DFT results

Y₄PdAu₂Zn intermetallic (R3̄m)
functional: HSE06
theoretical E_g: 0.0 eV

Zr₃NiRhPdAl₃ (P6̄)
functional: r2SCAN
n(Pd 4d) per atom summed over filled states: 9.2
DOS-weighted average of E − E_F over occupied Pd 4d states: -3.91 eV
n(Al 3p) per atom summed over filled states: 2.4
DOS-weighted average of E − E_F over occupied Al 3p states: -2.83 eV

Co₅Al₃ intermetallic (P3m1)
functional: HSE06
remark: doubtful
volume: 13 Å^3/atom

KLi2AsSe4 (I-42m), Mo on As's site, in the growth that favours it most
functional: r2SCAN+rVV10 with HSE06 band edges
remark: further charges may be stable
formation energy (E_F = E_g/2): 1.14 eV

Sr₂CuO₂Br₂ (I4/mmm), absolute temperature 600 K
functional: r2SCAN+rVV10
v_median of heat carriers along the axis of largest κ: 2.0 km s⁻¹
median phonon scattering time for heat-carrying modes in the direction of best heat conduction: 2.7 ps

Sr₃SSe₂ (Immm)
functional: HSE06
theoretical E_g: 3.2 eV

Ru(0001)/Bi₂MgO₆(101)
functional: r2SCAN+rVV10
shortest film–substrate distance: 1.99 Å
interface dipole (ID): -1.69 eV

Ra₂Cu₂CmNbO₈ (P4/mmm)
functional: r2SCAN shifted to the HSE06 gap
long-wavelength limit of the optical refractive index n_∞: 2.36
high-frequency dielectric constant ε_∞: 5.57
refractive index n (λ = 589 nm): 2.67
static electronic birefringence: 0.334
Δn at 589 nm: 0.659
direct optical absorption onset E_onset at 1 μm⁻¹: 2.14 eV

MgCo₅MnO₁₂ (magnesium cobalt manganese oxide) (P1)
functional: r2SCAN+U+rVV10
average Bader volume per Mg atom: 4.8 Å^3
average Bader volume per Co atom: 6.9 Å^3
average Bader volume per Mn atom: 6.6 Å^3
average Bader volume per O atom: 11.8 Å^3

C₄H₉Br₂NO₂Pb₂ (P1̄)
functional: r2SCAN shifted to the HSE06 gap+SOC
direct optical absorption onset E_onset at 1 μm⁻¹: 3.71 eV
theoretical absorption onset relative to the band gap: 0.10 eV
direct optical absorption onset E_onset at 10 μm⁻¹: 3.87 eV
α_dir(589 nm): 0.00 per μm
η_max of an ideal 0.5 μm thick solar cell (direct transitions only): 0.5 %

BaGa₂GeSe₆ (P1)
functional: r2SCAN and r2SCAN+rVV10
frequency of the highest polar LO mode: 302 cm⁻¹

Cu₂Ge₂HI₃ (P3m1)
functional: HSE06+D3
formation enthalpy: -0.1 eV per atom

Ba₂B₆O₉(OH)₄ (P2₁)
functional: HSE06
theoretical direct band gap: 7.23 eV
theoretical electronic band gap E_g with SOC included: 7.23 eV

LaRu₂Al₃ intermetallic (Cmcm)
functional: r2SCAN
hyperbolic window width: 0.00 eV
mean ε2 over 800–2500 nm (interband only, no Drude term): 42

Ba₇CaCd₂ intermetallic (P1)
functional: MACE-MPA-0 (machine-learned potential)
formation enthalpy: -0.1 eV per atom

SmDyEr₂N₄ (samarium dysprosium erbium nitride) (P2/m)
functional: r2SCAN
shortest Er–N distance: 2.41 Å
shortest Dy–N distance: 2.46 Å
shortest Sm–N distance: 2.48 Å